Computed values

r2SCAN meta-GGA gives Cs₄TlPu₃O₁₂ (space group C2/m) a nearest neighbours (Pu–O) of 1.82 Å, a nearest neighbours (Tl–O) of 2.62 Å and a nearest neighbours (Cs–O) of 3.16 Å.